formula; symmetry; theory; remark; result
As6Ba5In2; Pbam; r²SCAN+rVV10; -; "conventional cell volume 833.6 Å³; number of atoms in the cell 26; volume per atom 32.06 Å³"
MnFePtCo; P4mm; PET-OMat-S (machine-learned potential); doubtful: it relaxed to a cell whose proportions differ from the given one's by over 8%; "conventional cell volume 52.89 Å³; number of atoms in the cell 4"